* Rh2ZnIn in Fm-3m: r2SCAN meta-GGA reflectivity at 450 nm 51 %, reflectivity at 550 nm 54 %, reflectivity at 633 nm 53 %, reflectivity at 650 nm 52 %
* Ti3TaNi12 in P4/mmm: r2SCAN meta-GGA reflectivity at 450 nm 68 %, reflectivity at 550 nm 61 %, reflectivity at 633 nm 68 %, reflectivity at 650 nm 68 %
* 1T-PdS2: r2SCAN+rVV10 reflectivity at 450 nm 63 %, reflectivity at 550 nm 58 %, reflectivity at 633 nm 56 %, reflectivity at 650 nm 55 %
* RhIrGa2 in P4/mmm: r2SCAN meta-GGA reflectivity at 450 nm 47 %, reflectivity at 550 nm 46 %, reflectivity at 633 nm 47 %, reflectivity at 650 nm 47 %
* Ti3Ni in Pm-3n: r2SCAN meta-GGA reflectivity at 450 nm 48 %, reflectivity at 550 nm 65 %, reflectivity at 633 nm 67 %, reflectivity at 650 nm 66 %
* HfTi5Ga6 in Immm: r2SCAN meta-GGA reflectivity at 450 nm 45 %, reflectivity at 550 nm 47 %, reflectivity at 633 nm 49 %, reflectivity at 650 nm 50 %
* Pt5AgZn6 in Cmmm: r2SCAN meta-GGA reflectivity at 450 nm 47 %, reflectivity at 550 nm 56 %, reflectivity at 633 nm 62 %, reflectivity at 650 nm 63 %
* Mg5Ag4Al4 in I4/m: r2SCAN meta-GGA reflectivity at 450 nm 79 %, reflectivity at 550 nm 78 %, reflectivity at 633 nm 75 %, reflectivity at 650 nm 76 %
* Ba3ScZn4 in P4/mmm: r2SCAN meta-GGA reflectivity at 450 nm 51 %, reflectivity at 550 nm 56 %, reflectivity at 633 nm 53 %, reflectivity at 650 nm 55 %
* CaAg2Ga in Pnma: r2SCAN meta-GGA reflectivity at 450 nm 64 %, reflectivity at 550 nm 62 %, reflectivity at 633 nm 61 %, reflectivity at 650 nm 61 %
* InAsTe3 in P2_1/m: r2SCAN+rVV10 reflectivity at 450 nm 58 %, reflectivity at 550 nm 55 %, reflectivity at 633 nm 54 %, reflectivity at 650 nm 54 %
* La2Zn5Si in Cmcm: r2SCAN meta-GGA reflectivity at 450 nm 56 %, reflectivity at 550 nm 55 %, reflectivity at 633 nm 55 %, reflectivity at 650 nm 55 %
* YCo2 in P6/mmm: r2SCAN meta-GGA reflectivity at 450 nm 59 %, reflectivity at 550 nm 59 %, reflectivity at 633 nm 56 %, reflectivity at 650 nm 54 %
* SrCaMgIn in F-43m: r2SCAN meta-GGA reflectivity at 450 nm 67 %, reflectivity at 550 nm 65 %, reflectivity at 633 nm 60 %, reflectivity at 650 nm 59 %
* BaMg2PtIn in I4mm: r2SCAN meta-GGA reflectivity at 450 nm 54 %, reflectivity at 550 nm 59 %, reflectivity at 633 nm 64 %, reflectivity at 650 nm 66 %
* Ba2NiRhIn6 in R-3m: r2SCAN meta-GGA reflectivity at 450 nm 57 %, reflectivity at 550 nm 57 %, reflectivity at 633 nm 61 %, reflectivity at 650 nm 61 %